{"compound": "Ti2Cr2C3", "space_group": "C2/m, #12", "method": "OFR2", "cell volume V (14 atoms) [Å³]": 145.0}
{"compound": "LaAgPt2Al2", "space_group": "Cccm, #66", "method": "r2SCAN+SOC", "volume of the conventional unit cell [Å³]": 450.2, "number of atoms in the cell": 24}
{"compound": "Ti4TaNbMo6", "space_group": "Cm, #8", "method": "SOGGA", "volume of the conventional unit cell [Å³]": 376.2, "number of atoms in the cell": 24}
{"compound": "YSc2InN4", "space_group": "R-3m, #166", "method": "PET-OMAD-S+D3(BJ) (machine-learned potential)", "unit-cell volume (hexagonal axes) [Å³]": 287.1, "number of formula units Z": 3}
{"compound": "Pd5Zn6", "space_group": "C2/m", "method": "r2SCAN", "unit-cell volume [Å³]": 323.0, "number of atoms in the cell": 22}
{"compound": "YPdSn", "space_group": "F-43m, #216", "method": "PBEsol", "unit cell volume (Z = 4) [Å³]": 281.3, "volume per atom [Å³]": 23.44}
{"compound": "Ni3Cd2In", "space_group": "P6/mmm", "method": "r2SCAN", "unit cell volume (6 atoms) [Å³]": 101.3}
{"compound": "Hf2S", "space_group": "P63/mmc, #194", "method": "r2SCAN", "unit cell volume (6 atoms) [Å³]": 116.3}